Simulation summary

formula & symmetry & system & functional & result \\
\hline
SbSeCl & P3m1 & - & rev-vdW-DF2 & lowest zone-centre optic mode frequency (negative when imaginary) 96.44 1/cm; directionally averaged lattice thermal conductivity κ$_{L}$ at 300 K 2.198 W/(m·K); lattice thermal conductivity κ$_{⊥}$ (normal to c) at 300 K 2.858 W/(m·K); c-axis component of the lattice thermal conductivity tensor at 300 K 0.877 W/(m·K); mean κ$_{lat}$ of the monoisotopic crystal at T = 300 K 2.210 W/(m·K) \\
ZrLi$_{4}$S$_{4}$ & #121 & - & r2SCAN & lowest zone-centre optic mode frequency (negative when imaginary) 119.1 1/cm; ε$_{∞}$ (isotropic average) 3.737; isotropically averaged refractive index n(λ → ∞) 1.933; Δn (n$_{e}$ − n$_{o}$) -0.013 \\
MoLi$_{3}$O$_{3}$F$_{3}$ & #146 & -1% biaxial strain parallel to (0001) & r2SCAN & lowest zone-centre optic mode frequency (negative when imaginary) 165.8 1/cm; ε$_{∞}$ (isotropic average) 2.869; isotropically averaged refractive index n(λ → ∞) 1.694; Δn (n$_{e}$ − n$_{o}$) -0.137 \\
B$_{7}$P$_{2}$N$_{3}$Sb$_{2}$ & #160 & - & PET-MAD-S 1.6 (machine-learned potential) & lowest zone-centre optic mode frequency (negative when imaginary) 55.94 1/cm \\